According to r²SCAN, Sr2AgIn3 (space group Cm) has a CIE 1976 lightness of 82, an a* of -2, a b* value of 5 and a CIELAB chroma C* of 5.

According to HSE, CsHSi2O5 (space group Pnma) has a calculated energy gap of 6.6 eV.

According to r²SCAN+rVV10, Mg4MnTe4Se (space group I-4, No. 82) has an isochoric specific heat capacity (298 K) of 0.316 J/(g K).

According to r²SCAN+rVV10, the 119Sn Mössbauer spectrum of CaSn2S5 (space group Pmmn, No. 59) has a Sn isomer shift δ (vs. CaSnO3 or SnO2) of 1.36 mm/s, a quadrupolar splitting for Sn of 1.32 mm/s, a Vzz(Sn) of -14.0 ×10²¹ V/m² and a Sn quadrupolar asymmetry parameter ηQ of 0.95.

At the r²SCAN+rVV10 level, Sr2ZnAs2 (space group Ibam, No. 72) shows a convex hull distance ΔE_hull of 0.0 meV per atom, a cohesion energy of 3.50 eV per atom and a crystal density of 4.88 g cm⁻³.

According to r²SCAN, Na5Sm4Si4O16F (space group I-4) has an atomic volume of 13 Å3/atom.

According to r²SCAN+rVV10 shifted to the HSE06 gap, Y4Te3Se4 (space group C2/m, No. 12) has a calculated absorption onset relative to the band gap of 0.18 eV, a direct optical absorption onset E_onset at 10 μm⁻¹ of 2.75 eV, an α_dir(589 nm) of 0.00 per μm and a theoretical maximum power conversion efficiency of a 0.5 μm thick solar cell from direct absorption of 16.0 %.

According to r²SCAN, In6GaSb7 (space group R3) has an atomic volume of 34 Å3/atom.

At the r²SCAN level, CaPd4Bi (space group F-43m) shows an average Bader charge of Ca of 1.39 e, an average Bader charge of Pd of -0.41 e and an average Bader charge of Bi of 0.26 e.

At the r²SCAN level, CaMgGa4 (space group P-6m2, No. 187) shows a DOS at EF of 0.20 per eV per atom.

According to RPA+ on HSE06's orbitals, vacancy-assisted diffusion of substitutional Al on Hf sites in HfO2 (monoclinic, charge state -5) (remark: The guest and the vacancy have formal charges of one sign, so they may repel, and be kept together only by the definition; this method missed its lab check) has a migration energy Em parallel to [0 0 1] of 2.11 eV.

At the r²SCAN level, Co4Cr2O9 (space group P-3c1) shows an incompressibility of 254 GPa.

According to r²SCAN, NaAuPbSe2 (space group P-1, No. 2) has a calculated largest eigenvalue gap in the neighborhood of the Fermi level of 1.102 eV and a calculated energy separation between the highest filled and lowest empty states of 1.102 eV.

At the r²SCAN level, Li4SnRuO6 (space group C2) shows a heat of formation of -1.9 eV per atom.

According to r²SCAN, MoPd4Cu (space group Pmmm, No. 47) has a bulk resistivity times mean free path along the axis where the product is largest of 16.3 ×10⁻¹⁶ Ω m².

At the r²SCAN level, Ti6Sb2P (space group P-62m, No. 189) shows an atomic volume of 17 Å3/atom.

At the r²SCAN level, a (11-20)-oriented In4PAs3 surface (space group R-3m, No. 166) (t_film = 7.9 Å) shows a surface formation energy of 0.6 J/m2.

At the r²SCAN level, LaScAl6 (space group P-6m2, No. 187) shows a DOS at EF of 0.38 per eV per atom.

According to r²SCAN+rVV10 shifted to the HSE06 gap, C13H11ClO4 (space group P-1, No. 2) has a direct optical absorption onset E_onset at 1 μm⁻¹ of 3.52 eV, a calculated absorption onset relative to the band gap of 0.33 eV, a direct optical absorption onset E_onset at 10 μm⁻¹ of 3.53 eV, an α_dir(589 nm) of 0.00 per μm and a theoretical maximum power conversion efficiency of a 0.5 μm thick solar cell from direct absorption of 1.0 %.

At the r²SCAN level, Ga7BN8 (space group Cm, No. 8) shows an ε(0) of 10.

According to r²SCAN, NbFeB4 (space group Pbam) has an atomic volume of 8 Å3/atom.

According to r²SCAN+SOC, Rh2VAl (space group P4/mmm, No. 123) has a magnetocrystalline anisotropy constant of 0.24 MJ/m³ and a MAE of 0.082 meV per magnetic atom.

At the HSE level, CdZn3S4 (space group Pmn21, No. 31) shows a magnetization M of 0.0 μB/atom.

According to r²SCAN with HSE06 band edges, a Se monovacancy in Zn4SeS3 (space group P-43m, No. 215) has a zero-phonon line (ZPL) for hole capture at q = +1 of 1.84 eV, a structural relaxation energy after a defect of charge +1 captures a hole of 1.06 eV, an average phonon energy for hole capture in charge state +1 of 16 meV, a lower limit on the Huang–Rhys factor for hole capture by a center of charge +1 of 64.5, a classical nonradiative hole-trapping barrier (defect charge +1 before capture) of 0.14 eV and a PL band maximum ħω_max for radiative capture of a VBM hole in charge state +1 of 0.78 eV.

According to r²SCAN, AgPt3O6 (space group Cmmm) (remark: metallic, and in good metals electrons carry most of the heat) has a B/G of 3.13, a P-wave velocity VP of 5.22 km/s, a shear-wave speed cs of 2.47 km/s, an average sound speed v_avg of 2.78 km/s, a Debye temperature θD of 365 K and a κL,min of 1.1 W/(m K).

At the r²SCAN+rVV10 level, TaNbSe4 (space group C2/m, No. 12) shows an interband part of Im ε(ω) at a photon energy of 3 eV of 3.9 and an interband part of Im ε(ω) at a photon energy of 5 eV of 11.

At the r²SCAN level, a (210)-oriented Ti4Re3Pd surface (space group P4/mmm, No. 123) shows a surface formation energy of 2.9 J/m2.

At the r²SCAN+rVV10 level, Rb3Pu2ZrSe6 (space group C2/m) shows an occupation n_4p per Rb atom of 6.0, a normalized first moment of the occupied Rb 4p projected density of states about EF of -12.48 eV, an occupation n_6d per Pu atom of 1.9, an occupation n_5f per Pu atom of 5.5, a normalized first moment of the occupied Pu 5f projected density of states about EF of -0.99 eV and an occupation n_4d per Zr atom of 2.6.

According to r²SCAN, CaSiO3 (space group P21/m) has a B/G of 2.31, a P-wave velocity VP of 7.15 km/s, a shear-wave speed cs of 3.75 km/s, an average sound speed v_avg of 4.19 km/s, a Debye temperature θD of 530 K and a κL,min of 1.5 W/(m K). Experimentally, CaSiO3 (wollastonite, P-1) has a longitudinal speed of sound of 7.48 km/s, a transverse speed of sound of 4.26 km/s and a Debye temperature of 594 K (from elastic constants).

According to HSE, Mg30ZnNiO32 (space group P4/mmm) has a calculated energy gap of 5.2 eV.

According to r²SCAN+U, CoFeO(PO4) (space group Pnma, No. 62) (at a temperature of 300 K) has a median phonon MFP for thermal transport of 22 nm, a median speed of heat-carrying phonons of 3.3 km/s and a median heat-carrier lifetime of 5.6 ps.

According to r²SCAN, a statistically disordered mixed crystal of Pd1−xPtx (x = 0.254) (space group Fm-3m, No. 225) has an atomic volume of 15 Å3/atom.